First-principles data

1. Ba3Cu(PF6)8 (Amm2, No. 38): HSE06+D3 unit cell volume (120 atoms) 1835 Å³, volume per atom 15.29 Å³
2. CrPSe3 (C2/m, No. 12): DFT (PBE) unit cell volume (Z = 4) 506.6 Å³
3. V13MnCo12 (R-3m, No. 166): DFT (PBE) unit cell volume (hexagonal axes) 923.5 Å³, number of formula units Z 3
4. Ga2AlSbAs2 (I-4m2, No. 119): SevenNet-l3i5 (machine-learned potential) unit cell volume 307.3 Å³, number of atoms in the cell 12